compound & space group & method & curium 6d projected DOS at the Fermi energy per eV per curium atom & curium 5f projected DOS at the Fermi energy per eV per curium atom & O 2p partial density of states at the Fermi level per eV per O atom \\
\hline
RbLiCmO$_3$ & Cmcm & r2SCAN & 0.015 & 0.60 & 0.26 \\